Simulation summary

PBE predicts that Fe2CoNi (space group P3m1) (remark: another spin order may be lower) has a total spin moment of 7.30 μB/formula unit. PBE predicts that Mn6Co16Ge7 (space group Fm-3m) (remark: another spin order may be lower) has a net magnetic moment of 35.03 μB per formula unit.